First-principles data

Within PBE+rVV10L, SnSeTe in P-3m1 is found to have a unit cell volume of 175.9 Å³ and a number of formula units Z of 2. Within DFT (r2SCAN), LaNiZnGe in R3m is found to have a volume of the conventional unit cell (hexagonal axes) of 236.4 Å³ and a number of formula units Z of 3. C3H4KN3O4 in C2/m was studied in r²SCAN+rVV10, where its volume of the unit cell equals 1207 Å³ and its number of formula units Z equals 8. Sr₂TiSnN₄ in I4̄ was studied in DFT (r2SCAN), where its conventional cell volume (16 atoms) equals 262.6 Å³. Within DFT-PBEsol, Ru₂AsS in Pmm2 is found to have a conventional cell volume (4 atoms) of 60.69 Å³. Within MACE-MPA-0 (machine-learned potential), Li₂SrSnTe₄ in I4̄2m is found to have a unit cell volume (16 atoms) of 523.0 Å³. Within PET-OMat-S+D3(BJ) (machine-learned potential), MgCdZn₂Te₄ in Cm is found to have a volume of the unit cell of 495.6 Å³, a number of atoms in the cell of 16 and a volume per atom of 30.97 Å³. Sc₂Se₃ in Fddd was studied in r²SCAN+rVV10, where its unit cell volume equals 1906 Å³, its number of formula units Z equals 16 and its volume per atom equals 23.83 Å³. Within DFT (LDA), Zr3Ga2 in P4/mbm is found to have a cell volume V of 188.2 Å³ and a number of atoms in the cell of 10. Within DFT (r2SCAN), HfTiIr₂Zn₂Ga₂ in P4̄m2 is found to have a volume of the conventional unit cell (8 atoms) of 120.2 Å³. reidite (ZrSiO4) in I41/a was studied in N12, where its cell volume V equals 230.7 Å³ and its number of formula units Z equals 4. Within DFT-PBE, Cu6PbO5 in I4mm is found to have a unit cell volume of 303.4 Å³, a number of atoms in the cell of 24 and a volume per atom of 12.64 Å³. Cs3RbClI3 in R-3m was studied in DFT-PBEsol, where its unit cell volume (hexagonal axes, 24 atoms) equals 1015 Å³ and its volume per atom equals 42.28 Å³. AgNiW₂O₈ in C2/c was studied in PBE+U, where its unit-cell volume equals 580.3 Å³ and its number of atoms in the cell equals 48. chalcopyrite AgGaSe₂ was studied in r²SCAN+rVV10, where its volume of the conventional unit cell equals 391.7 Å³ and its number of atoms in the cell equals 16. Ga-I was studied in DFT-PBE (remark: doubtful: the k-mesh, or the interpolation on it, may be too coarse), where its unit cell volume (8 atoms) equals 163.1 Å³. Within DFT (r2SCAN), Fe₈GeTe₇ in P4mm is found to have a unit cell volume of 391.2 Å³ and a number of atoms in the cell of 16. Fr₄CuBr₃ in Cmmm was studied in PET-MAD-S 1.6 (machine-learned potential), where its unit cell volume (16 atoms) equals 782.4 Å³ and its volume per atom equals 48.90 Å³. BeB₂CN₄ in I4̄2m was studied in hybrid DFT (HSE06), where its cell volume (16 atoms) equals 94.40 Å³ and its volume per atom equals 5.900 Å³. Within PET-MAD-S 1.6 (machine-learned potential), AuZn4 in I4/mmm is found to have a cell volume V (10 atoms) of 151.0 Å³. Within HSE06+D3, AgBiP₂Se₆ in R3̄ is found to have a cell volume V (hexagonal axes) of 1448 Å³, a number of atoms in the cell of 60 and a volume per atom of 24.14 Å³. Within r²SCAN+U, NaFePdO4 in P2/m is found to have a unit cell volume of 86.17 Å³ and a number of formula units Z of 1. Within DFT (r2SCAN), Co₃Al₃Si in R3̄m is found to have a volume of the conventional unit cell (hexagonal axes, Z = 3) of 260.8 Å³. Within HSEsol, In32Sn8GeS31 in P1 is found to have a volume of the conventional unit cell (Z = 1) of 1883 Å³ and a volume per atom of 26.15 Å³.